formula & symmetry & theory & result \\
\hline
Mg6NiCoO8 & P4/mmm & r2SCAN+U & single-crystal elastic constant C11 322 GPa; single-crystal elastic constant C12 103 GPa; single-crystal elastic constant C13 103 GPa; single-crystal elastic constant C33 320 GPa; single-crystal elastic constant C44 137 GPa; single-crystal elastic constant C66 138 GPa \\
argentic fluoride & Cmce, orthorhombic & r2SCAN+rVV10 & single-crystal elastic constant C11 136 GPa; single-crystal elastic constant C12 32.9 GPa; single-crystal elastic constant C13 64.8 GPa; single-crystal elastic constant C22 74.7 GPa; single-crystal elastic constant C23 43.6 GPa; single-crystal elastic constant C33 105 GPa \\
CuTiTeO6 & C2/c & DFT (r2SCAN) & single-crystal elastic constant C11 277 GPa; single-crystal elastic constant C12 121 GPa; single-crystal elastic constant C13 49.3 GPa; single-crystal elastic constant C22 180 GPa; single-crystal elastic constant C23 9.3 GPa; single-crystal elastic constant C33 122 GPa \\
KDy2Cl7 & P21/c & r2SCAN+rVV10 & single-crystal elastic constant C11 51.4 GPa; single-crystal elastic constant C12 19.8 GPa; single-crystal elastic constant C13 8.8 GPa; single-crystal elastic constant C22 65.8 GPa; single-crystal elastic constant C23 16.7 GPa; single-crystal elastic constant C33 21.6 GPa \\
Y₂RhSi₂ (yttrium rhodium silicide) & C2/m, monoclinic & DFT (r2SCAN) & single-crystal elastic constant C11 181 GPa; single-crystal elastic constant C12 79.7 GPa; single-crystal elastic constant C13 53.9 GPa; single-crystal elastic constant C22 204 GPa; single-crystal elastic constant C23 63.9 GPa; single-crystal elastic constant C33 212 GPa \\
Cu₂HfS₃ (copper hafnium sulfide) & C2/m, monoclinic & DFT (r2SCAN) & single-crystal elastic constant C44 8.9 GPa; single-crystal elastic constant C55 31.4 GPa; single-crystal elastic constant C66 25.1 GPa; single-crystal elastic constant C15 23.5 GPa; single-crystal elastic constant C25 15.2 GPa; single-crystal elastic constant C35 20.3 GPa \\
GdVO4 & I41/a & DFT (r2SCAN) & single-crystal elastic constant C11 243 GPa; single-crystal elastic constant C12 125 GPa; single-crystal elastic constant C13 104 GPa; single-crystal elastic constant C33 215 GPa; single-crystal elastic constant C44 59.6 GPa; single-crystal elastic constant C66 75.7 GPa \\
Sc10Sn3Te3 & P-62m & DFT (r2SCAN) & single-crystal elastic constant C11 145 GPa; single-crystal elastic constant C12 59.2 GPa; single-crystal elastic constant C13 30.2 GPa; single-crystal elastic constant C33 139 GPa; single-crystal elastic constant C44 39.4 GPa \\
Y₂Zn₂Ga intermetallic & C2/m, monoclinic & DFT (r2SCAN) & single-crystal elastic constant C46 1.5 GPa \\
C₃₅H₂₄N₂O₁₄Rh₂ & P1̄, triclinic & r2SCAN+rVV10 & single-crystal elastic constant C44 4.4 GPa; single-crystal elastic constant C55 4.0 GPa; single-crystal elastic constant C66 5.4 GPa; single-crystal elastic constant C14 -1.3 GPa; single-crystal elastic constant C15 -0.2 GPa; single-crystal elastic constant C16 -0.9 GPa \\
Ag₅F₇ (silver fluoride) & P1̄, triclinic & DFT (r2SCAN) & single-crystal elastic constant C44 14.4 GPa; single-crystal elastic constant C55 9.0 GPa; single-crystal elastic constant C66 22.3 GPa; single-crystal elastic constant C14 -3.3 GPa; single-crystal elastic constant C15 5.1 GPa; single-crystal elastic constant C16 -8.6 GPa \\
CGaTi₂ MAX phase & P6₃/mmc, hexagonal & DFT (r2SCAN) & single-crystal elastic constant C11 328 GPa; single-crystal elastic constant C12 72.1 GPa; single-crystal elastic constant C13 68.1 GPa; single-crystal elastic constant C33 289 GPa; single-crystal elastic constant C44 112 GPa \\
Y₆ZnS₅ (yttrium zinc sulfide) & C2/m, monoclinic & DFT (r2SCAN) & single-crystal elastic constant C11 153 GPa; single-crystal elastic constant C12 43.2 GPa; single-crystal elastic constant C13 60.1 GPa; single-crystal elastic constant C22 153 GPa; single-crystal elastic constant C23 60.4 GPa; single-crystal elastic constant C33 135 GPa \\
Ti6IrBi & Pm-3 & DFT (r2SCAN) & single-crystal elastic constant C11 237 GPa; single-crystal elastic constant C12 90.6 GPa; single-crystal elastic constant C44 43.8 GPa \\
Zr₇Bi₂ intermetallic & P6̄2m, hexagonal & DFT (r2SCAN) & single-crystal elastic constant C11 147 GPa; single-crystal elastic constant C12 92.7 GPa; single-crystal elastic constant C13 70.1 GPa; single-crystal elastic constant C33 111 GPa; single-crystal elastic constant C44 58.4 GPa \\
KHgSb (potassium mercury antimonide) & P6₃/mmc, hexagonal & r2SCAN+rVV10 & single-crystal elastic constant C11 80.8 GPa; single-crystal elastic constant C12 33.2 GPa; single-crystal elastic constant C13 9.5 GPa; single-crystal elastic constant C33 22.4 GPa; single-crystal elastic constant C44 12.0 GPa \\